When CuZnO(AsO4) [Pnnm] is calculated with hybrid DFT (HSE06), the computed E_gap is 2.12 eV.